Computed values

compound & symmetry & system & functional & average isomer shift relative to Ir metal [mm/s] \\
\hline
Fe$_5$RuIr$_6$ & Immm, #71 & 193Ir Mössbauer resonance & r²SCAN & 0.61 \\
Ir$_4$PtIn$_5$ & P4/mmm, #123 & 193Ir Mössbauer resonance & r²SCAN & -1.33 \\
La$_2$Ir$_3$CuSb$_4$ & P$\bar{4}$m2, #115 & 193Ir Mössbauer resonance & r²SCAN & -0.31 \\